| Compound | Space group | Case | Theory | Remark | Result |
|---|---|---|---|---|---|
| Ba2Ca2P2O | I4/mmm | - | HSE06+SOC | - | S (undoped, 600 K) -177 μV/K; S (undoped, 900 K) -175 μV/K |
| MnPd6Al | #123 | - | DFT-r2SCAN | - | interband ε2 at 0.5 eV 63; interband ε2 at 0.75 eV 42; interband ε2 at 1 eV 30; interband ε2 at 1.25 eV 24; interband ε2 at 1.5 eV 24; interband ε2 at 2 eV 23 |
| Cu15BeB16PSe31 | #1 | - | DFT-PBEsol | - | bulk elastic modulus 102 GPa |
| CoAl contact to 4H-SiC(0001) | - | - | DFT-r2SCAN | - | interface energy E_int 1.64 J/m2 |
| Ba2In5P5 | #62 | (102) facet, 2 In termination above 2 P, from the bulk band edges | r2SCAN+rVV10 | - | surface ionization potential 3.58 eV |
| Mg3ZrPt4 | Pmma | - | DFT-r2SCAN | - | Zr 4d PDOS at EF (states/eV/Zr atom) 0.59; Pt 5d PDOS at EF (states/eV/Pt atom) 0.13 |
| Sb28Se62Te10 glass | - | - | r2SCAN+rVV10 | a learned potential made the glass | mass per unit volume 5.134 g/cm^3; E 18.420 GPa; average nearest-neighbor bond length 2.626 Å; ΔE_form -0.097 eV atom⁻¹ |
| Ge2SiAs3 | #12 | arsenic-site sulfur (S_As), on the 4i (0.34, 0, 0.33) site | DFT-HSE06 | - | donor level (0/+) above Ev 1.06 eV; donor level (0/+) below Ec 0.04 eV |
| La12Ru2Pt5 | C2/m | - | DFT-r2SCAN | - | La 5d orbital occupancy per atom 2.1; normalized first moment of the occupied La 5d projected density of states about EF -2.03 eV; La 4f orbital occupancy per atom 0.2; normalized first moment of the occupied La 4f projected density of states about EF -2.22 eV; Ru 4d orbital occupancy per atom 7.4; normalized first moment of the occupied Ru 4d projected density of states about EF -2.24 eV |
| boron tribromide | #176 | P = 3 GPa | rVV10 | - | lowest zone-centre optic mode frequency (negative when imaginary) 48.92 cm⁻¹ |
| La6NiSn2 | #189 | - | DFT-r2SCAN | - | total spin magnetic moment with spin-orbit coupling 2.03 μB per formula unit |
| Mg3Ag13 | #99 | - | DFT-r2SCAN | - | bare conduction-electron plasma energy Ep 7.32 eV; minimum principal-axis bare plasma energy ħω_p,min 6.47 eV; lowest-energy plasmon 7.29 eV; plasmonic quality factor −ε1/ε2 at 633 nm 8.9; solar energy absorption of an opaque layer 11 %; daylight transmission at 10 nm thickness 57 % |
| VCu3P2 | #8 | - | r2SCAN+rVV10 | - | formation enthalpy -0.29 eV atom⁻¹ |
| interface of InAsP (P fraction 0.75) with InAlAs (In fraction 0.3125) on a (001) InP substrate | - | - | HSE06+SOC | - | conduction band offset Ec(In0.3125Al0.6875As) − Ec(InAs0.25P0.75) 0.604 eV; valence band offset Ev(InAs0.25P0.75) − Ev(In0.3125Al0.6875As) 0.0112 eV; calculated band gap of InAs0.25P0.75 1.09 eV; calculated band gap of In0.3125Al0.6875As 1.71 eV |
| molybdenum dinitride | #187 | - | DFT-HSE06 | - | optical dielectric constant 14.0; index of refraction 3.74; refractive index anisotropy (Δn) 0.471; reflectance in the transparent region below the gap 0.334; electronic polarizability αe 5.49 Å³ per formula unit |
| Mg14ZnVO16 | #47 | - | r2SCAN+U | - | stiffness matrix element C11 315 GPa; stiffness matrix element C12 95.9 GPa; stiffness matrix element C13 97.4 GPa; stiffness matrix element C22 313 GPa; stiffness matrix element C23 100 GPa; stiffness matrix element C33 312 GPa |
| Ti2FeCo2 | #71 | uniaxially strained by +2% along [001], zero transverse strain | DFT-PBEsol | - | average nearest-neighbour interatomic distance 2.331 Å; shortest Fe–neighbor distance in the first coordination shell 2.296 Å; first-shell Fe bond distance (max.) 2.296 Å |
| MgZnPbTiO6 | #146 | - | DFT-PBEsol | - | formation enthalpy -2.06 eV atom⁻¹ |
| rock salt neptunium arsenide | - | - | DFT-r2SCAN | - | magnetization 0.87 T |
| NbVIrPt | Pmmm | - | DFT-r2SCAN | - | CIE L* 82; a* (CIELAB colour) -2; color parameter b* 2; colour coordinate C* (CIELAB) 3 |
| Y2Cr3Si4 | #63 | double counting: fixed, bands: pbesol, kelvin: 600 | PBEsol+DMFT at 600 K with a fixed double counting | - | DMFT magnetic-ion character of the band-edge states (lesser of the two edge values, 0 if there is no gap or a broad band defines it) 0.00 % |
| BeGeSb2 | #122 | mobile holes (h⁺) | HSE06+SOC | - | Seebeck coefficient α for a doping density of 1e+18/cm³ at 600 K 287 μV/K; Seebeck coefficient α for a doping density of 1e+19/cm³ at 600 K 286 μV/K; Seebeck coefficient α for a doping density of 1e+20/cm³ at 600 K 126 μV/K |
| SnGe2Si | I-42d | - | DFT-r2SCAN | - | bulk modulus of elasticity 68.3 GPa |
| Ba3Sr5Si16 | #6 | - | PET-OMAD-S (machine-learned potential) | - | atomic volume 25.9 A^3/atom |
| CaCo3Si2 | #191 | - | DFT-r2SCAN | - | interband ε2 at 0.5 eV 80; interband ε2 at 0.75 eV 50; interband ε2 at 1 eV 35; interband ε2 at 1.25 eV 22; interband ε2 at 1.5 eV 17; interband ε2 at 2 eV 12 |
| interface between Co(0001) and BaSO4(001) (baryte type) | - | - | r2SCAN+rVV10 with HSE06 band edges | - | electron Schottky barrier 4.00 eV |
| YTe contact to InAlAs2(001) | - | - | r2SCAN with HSE06 band edges | this method failed its lab check | electron Schottky barrier 0.26 eV; hole Schottky barrier 1.10 eV |
| Ir3Ge | #140 | (110) facet, Ir2Ge2 termination above Ir and, on the other side, Ir termination above 2 Ir | DFT-r2SCAN | - | γ_avg 2.76 J/m2; mean direction-averaged surface stress (tensile positive) 2.6 N/m |
| Cs2CeBi2S6 | #12 | - | r2SCAN+rVV10 shifted to the HSE06 gap | - | calculated absorption onset energy minus bandgap 0.42 eV; direct absorption onset at α = 10 μm⁻¹ 2.98 eV; direct optical absorption coefficient α at λ = 589 nm 0.00 per μm; ideal solar cell efficiency η (thickness L = 0.5 μm, direct absorption) 12.1 % |
| WSb2O6 | #2 | hydrogen interstitial (H_i) | r2SCAN with HSE06 band edges | - | donor level (0/+) above Ev 2.43 eV; donor level (0/+) below Ec 0.01 eV |
| MoAg4 | #139 | - | TM | - | DOS within ~0.2 eV of EF 0.435 states/eV per atom |
| Rb3YBr6 | #148 | - | DFT (LDA) | without LO-TO splitting | highest optical phonon frequency at Γ 205 cm⁻¹ |